Calculated properties

compound & space group & method & result \\
\hline
Hf$_4$PtCu & P4/mmm & r2SCAN meta-GGA & volume of the unit cell 113.8 Å³; number of atoms in the cell 6 \\
Mg$_3$Ir$_2$ZnSi$_2$ & Cm & MACE-MPA-0 (machine-learned potential) & volume of the unit cell (16 atoms) 260.0 Å³ \\